monoclinic sodium trihydrogen selenite (space group P2₁/c) by r²SCAN+rVV10 → net moment per formula unit 0.00 μB
orthorhombic Ti₃Fe₄Ge₄ (space group Immm) by r2SCAN → net moment per formula unit 0.00 μB
MnFePd2 (space group I4/mmm) by r2SCAN → net moment per formula unit 0.00 μB
orthorhombic PuRh (space group Cmcm) by r2SCAN → net moment per formula unit 0.00 μB
hexagonal VFeSb (space group P6₃/mmc) by r²SCAN+rVV10 (remark: other calculations of this phase find no net moment) → net moment per formula unit 2.37 μB
Fr2RbScF6 (space group Fm-3m) by r2SCAN → net moment per formula unit 0.00 μB
Mn2Rh9Ir (space group P4/mmm) by r2SCAN → net moment per formula unit 0.00 μB
orthorhombic Ba₂SrNi₂O₅ (space group Immm) by r2SCAN → net moment per formula unit 0.00 μB
orthorhombic Mn₂AlBi (space group Pmn2₁) by PBEsol (remark: another spin order may be lower) → net moment per formula unit 5.74 μB
monoclinic Tl₄Cr₂F₂I₅Cl (space group C2/m) by HSE06 (remark: another spin order may be lower) → net moment per formula unit 8.00 μB
ZrMnPt6 (space group P4/mmm) by r2SCAN → net moment per formula unit 5.0 μB
MoVSe2Te2 (space group Pm) by v2-sregTM (remark: another spin order may be lower) → net moment per formula unit 0.77 μB